Simulation summary

When tetragonal AuMgSrGe2 in I-4m2, No. 119 is calculated with DFT (r2SCAN), the formation energy is -0.6 eV/atom. We ran DFT (r2SCAN) on Rh2IrTe6 in C2/m and found that its density is 8.90 g/cm³, its energy above competing phases is 0 meV/atom, its cohesive energy is 3.94 eV/atom and its states at Fermi level is 0.17 per eV per atom. We ran r2SCAN+rVV10 on monoclinic Ac2C2N in C2/m, No. 12 and found that its density is 8.29 g/cm³, its energy above competing phases is 38 meV/atom, its cohesive energy is 6.24 eV/atom and its states at Fermi level is 0.30 per eV per atom. We ran HSE06+SOC on holes in W3MoSe8 in P-6m2 and found that its Seebeck coefficient at 600 K (doping 1e+18 per cm³) is 616 μV/K, its Seebeck coefficient at 600 K (doping 1e+19 per cm³) is 418 μV/K, its Seebeck coefficient at 600 K (doping 1e+20 per cm³) is 224 μV/K and its Seebeck coefficient at 600 K (doping 1e+21 per cm³) is 62 μV/K. We ran DFT (r2SCAN) on SrCuGaF6 in C2 and found that its elastic constant (C44) is 30.3 GPa, its elastic constant (C55) is 28.7 GPa, its elastic constant (C66) is 10.1 GPa, its elastic constant (C15) is -4.6 GPa, its elastic constant (C25) is 11.9 GPa and its elastic constant (C35) is -4.3 GPa. When monoclinic MnBi4S7 in C2/m, No. 12 is calculated with r2SCAN+rVV10 and PBEsol+U, the static dielectric constant is 86. When a dilute As solute in TiRe in Pm-3m is calculated with DFT (r2SCAN) (remark: it replaces Re), the heat of solution at saturation is 0.61 eV and the change of volume is 1.6 Å³ per solute atom. We ran r2SCAN+rVV10 on Na2Ti(OH)6 in R-3 and found that its energy above hull is 21 meV/atom, its cohesive energy is 4.27 eV/atom and its density is 2.47 g/cm³. We ran hybrid DFT (HSE06) on cadmium telluride (-1.6% uniaxial strain along [110]) and found that its calculated band gap is 1.5 eV. In the lab, unstrained CdTe (sphalerite, F-43m) shows a band gap of 1.5 eV (at Γ). When Ag2Ga5Al5 in C2/m is calculated with DFT (r2SCAN) (remark: elastically unstable), the elastic constant (C11) is 108 GPa, the elastic constant (C12) is 67.1 GPa, the elastic constant (C13) is 60.6 GPa, the elastic constant (C22) is 83.6 GPa, the elastic constant (C23) is 60.0 GPa and the elastic constant (C33) is 68.1 GPa. When orthorhombic K2SiAs2 in Ibam, No. 72 (at 300 K) is calculated with r2SCAN+rVV10, the median free path (heat carriers) is 18 nm, the median speed (heat carriers) is 2.1 km/s and the median lifetime (heat carriers) is 6.8 ps. We ran DFT (r2SCAN) on Mn2CuAl3 in P4/mmm and found that its states at the Fermi level is 0.36 per eV per atom. We ran DFT (r2SCAN) on the hexagonal Tb3WO9B (11-20) surface in P6_3, No. 173 (Tb-terminated, with TbO2 beneath) (remark: 4f levels left out) and found that its calculated gap at face is 3.64 eV. We ran hybrid DFT (HSE06) on orthorhombic silver selenide in Pnma, No. 62 and found that its calculated band gap is 0.3 eV. As measured, Ag2Se (P212121) has a band gap of 0.07 eV (approximate). We ran DD-RSH-CAM with spin-orbit coupling on orthorhombic tetraarsenic triselenide in Pnma, No. 62 and found that its calculated band gap is 2.4 eV. We ran r2SCAN+SOC on electrons in MgCdSn2P4 in I-4 and found that its highest power factor over relaxation time (with a coefficient of at least 100 microvolt per K, 300 K) is 1.4 ×10¹⁰ W/(m K² s).